Simulation summary

tetragonal NbRh$_5$Zn$_2$ in I4/mmm, no. 139 was studied in DFT (r2SCAN), where its nearest neighbours (Rh–Zn) equals 2.61 Å, its nearest neighbours (Nb–Rh) equals 2.70 Å and its nearest neighbours (Rh–Rh) equals 2.70 Å.
Within DFT (r2SCAN), tetragonal LaPt$_2$P$_2$ in P4/nmm, no. 129 is found to have a nearest neighbours (Pt–P) of 2.42 Å and a nearest neighbours (La–P) of 3.20 Å.